Ca2AgBiS4 [Fmm2], bismuth-site vacancy (V_{Bi})
functional: r2SCAN with HSE06 band edges
trap level E_t − E_v (2-/3-): 0.31 eV
trap depth E_c − E_t (2-/3-): 1.00 eV

AuInSnTe4 [I-4]
functional: r2SCAN+rVV10
m_h* (harmonic average over directions): 0.146 mₑ

Rh4Zn3Sb [I4/mmm], neutral zinc-on-antimony antisite (Zn_{Sb}), 32-atom simulation cell
functional: OFR2
density of states within about 0.4 eV of the Fermi energy: 0.330 states/eV per atom

NiGaSe2 [P-4m2]
functional: DFT-PBEsol
bulk modulus B: 75 GPa

CoInAs [Pmn21]
functional: DFT-r2SCAN
ρλ along the worst axis: 55.0 ×10⁻¹⁶ Ω m²

Sc2NiRh3 [R-3m]
functional: DFT-r2SCAN
reflectance at a wavelength of 450 nm: 66 %
reflectance at a wavelength of 550 nm: 67 %
reflectance at a wavelength of 633 nm: 68 %
reflectance at a wavelength of 650 nm: 67 %

Tm6Ni2Ga [Immm]
functional: DFT-r2SCAN
density of states at the Fermi level: 0.74 per eV per atom

FeCo5Pt6 [P4/mmm]
functional: DFT-PBEsol
stiffness matrix element C13: 183.0 GPa
stiffness matrix element C33: 349.3 GPa
stiffness matrix element C44: 147.1 GPa
max. atomic spin moment m_s: 2.871 Bohr magnetons
ν_H: 0.288

YMn2Ga2 [I4/mmm]
functional: DFT-HSE06
remark: not the ground state
density of states within about 0.2 eV of the Fermi energy: 0.520 states/eV per atom
spin polarization P close to the Fermi level: -7.35 %
stiffness matrix element C11: 56.90 GPa
stiffness matrix element C12: 88.84 GPa
stiffness matrix element C13: 60.33 GPa
stiffness matrix element C33: 118.9 GPa

K2CuAs [Cmcm]
functional: r2SCAN+rVV10 and r2SCAN
dimensionless Fröhlich coupling strength for electrons: 1.34
electron-polaron binding energy E_b: 24 meV
electron polaron mass: 0.52 mₑ
dimensionless Fröhlich hole–phonon coupling constant: 2.72
hole-polaron binding energy E_b: 50 meV
m* (hole polaron): 3.4 mₑ

ecandrewsite (ZnTiO3), p-type transport
functional: PBEsol on HSE06 bands
remark: Along at least one direction, the mobility isn't converged; The power factor isn't converged with the carriers' mesh of wavevectors
drift mobility μ_d at room temperature: 12 cm²/(V s)
density-of-states-weighted mobility at room temperature: 170 cm²/(V s)
diffusion constant at room temperature: 0.31 cm²/s
τ_m(300 K): 11 fs
conductivity mass (300 K): 1.7 mₑ
DOS effective mass including valley degeneracy at room temperature: 5.8 mₑ

AgCr3O8 [C2/m], at 600 K
functional: r2SCAN+U
50% thermal conductivity accumulation frequency at 100 nm grain size: 86 cm-1
90% thermal conductivity accumulation frequency at 100 nm grain size: 345 cm-1

MgMn4O8 [Pc]
functional: r2SCAN+U shifted to the HSE06 gap
calculated blueshift of the absorption onset from the bandgap: 0.48 eV
direct-transition absorption onset at α = 10 × 10⁴ cm⁻¹: 4.15 eV
α_dir(589 nm): 0.00 per μm
theoretical maximum power conversion efficiency of a 0.5 μm thick solar cell from direct absorption: 10.1 %

baddeleyite-type HfO2, sulfur–oxygen defect pair (S_{O}–O_{i})
functional: DFT-r2SCAN
remark: S_O–O_i(0) has rearranged away from the named sites
binding energy (S_{O}⁰ + O_{i}⁰ -> (S_{O}-O_{i})⁰, isolated defects minus complex): 1.96 eV

Ba2Pd6CuSb [C2/m]
functional: DFT-r2SCAN
density of states at the Fermi level: 0.34 per eV per atom

β-Nb2C
functional: DFT-r2SCAN
relative increase in electrical resistivity with temperature at room temperature: 0.40 % per K
77 K resistivity: 4.2 micro-ohm cm
ρ_wire (8 nm, 300 K, best of three axes): 47 micro-ohm cm
current-weighted average electron MFP ⟨ℓ⟩ at room temperature: 6.0 nm
Drude relaxation time at room temperature: 14 fs
Wiedemann–Franz estimate of κ_e at room temperature: 20 W/m·K